First-principles data

Calculations on HfW4Zr in F-43m, #216 with MS-B86bl yield a cell volume of 436.3 Å³ and a number of formula units Z of 4.
Calculations on Mn2O5W in P1, #1 with r2SCAN+U yield a unit-cell volume of 185.1 Å³ and a number of atoms in the cell of 16.
With DFT (r2SCAN), we obtain for ZrTi2Pd3 in P4/mmm a volume of the conventional unit cell (6 atoms) of 97.86 Å³ and a volume per atom of 16.31 Å³.
With rVV10, we obtain for As2PSn3 in C2/m, #12 a unit cell volume (Z = 4) of 684.1 Å³.
Calculations on HfIn6Zr5 in Immm, #71 with MACE-MPA-0 (machine-learned potential) yield a unit cell volume of 530.4 Å³, a number of formula units Z of 2 and a volume per atom of 22.10 Å³.
Calculations on Ca3EuI2N2 in Pm, #6 with DFT (r2SCAN) yield a volume of the conventional unit cell of 187.0 Å³, a number of formula units Z of 1 and a volume per atom of 23.38 Å³.
Calculations on BiO2Sr2Te3Y in Cm, #8 with DFT (r2SCAN) yield a unit cell volume (18 atoms) of 506.2 Å³.
With DFT-PBEsol, we obtain for CMn2P2Sr2 in C2/m, #12 a unit cell volume (Z = 2) of 242.2 Å³.